LaTi3NbN5 in Pmmn / r2SCAN meta-GGA / magnetic moment per atom: 0.0 Bohr magnetons per atom
trigonal VSrSeO$_{6}$ in No. 163 / r2SCAN meta-GGA / magnetic moment per atom: 0.0 Bohr magnetons per atom
monoclinic Cr$_{2}$P$_{4}$O$_{13}$ in No. 14 / r2SCAN+U / magnetic moment per atom: 0.3 Bohr magnetons per atom
LiRh2Sb in Fm-3m / r2SCAN+rVV10 / magnetic moment per atom: 0.0 Bohr magnetons per atom
rhombohedral MnNaP in No. 166 / r2SCAN meta-GGA / magnetic moment per atom: 0.0 Bohr magnetons per atom
orthorhombic CrAg$_{3}$F$_{7}$ in No. 65 / r2SCAN+U / magnetic moment per atom: 0.2 Bohr magnetons per atom
CoFeS2 in Aem2 / r2SCAN+rVV10 / magnetic moment per atom: 0.0 Bohr magnetons per atom
tetragonal TaHfSi$_{2}$AsSe in No. 99 / DFT (PBEsol) / magnetic moment per atom: 0.0 Bohr magnetons per atom
B2 CoSi / DFT-LDA / magnetic moment per atom: 0.1 Bohr magnetons per atom
rhombohedral MoMg$_{3}$O$_{6}$ in No. 148 / r2SCAN meta-GGA / magnetic moment per atom: 0.0 Bohr magnetons per atom
orthorhombic W$_{5}$SrGe$_{3}$ in No. 25 / r2SCAN meta-GGA / magnetic moment per atom: 0.0 Bohr magnetons per atom
hexagonal W$_{2}$MgCN$_{2}$ in No. 194 / r2SCAN meta-GGA / magnetic moment per atom: 0.0 Bohr magnetons per atom
monoclinic CoMn$_{2}$ in No. 12 / r2SCAN meta-GGA / magnetic moment per atom: 0.0 Bohr magnetons per atom
orthorhombic Cr$_{3}$Mo$_{3}$Ge$_{2}$ in No. 25 / r2SCAN meta-GGA / magnetic moment per atom: 0.1 Bohr magnetons per atom
tetragonal V$_{4}$N$_{3}$ in No. 139 / r2SCAN meta-GGA / magnetic moment per atom: 0.0 Bohr magnetons per atom
tetragonal Al$_{4}$MgLa$_{5}$ in No. 123 / r2SCAN meta-GGA / magnetic moment per atom: 0.0 Bohr magnetons per atom